DFT results

compound & symmetry & system & method & remark & unpaired electrons (charge +1) & unpaired electrons (charge 0) \\
\hline
Ba$_{2}$TiSnO$_{6}$ & Fm$\bar{3}$m & interstitial H & r2SCAN with HSE06 band edges & further charges may be stable & 0.00 & 1 \\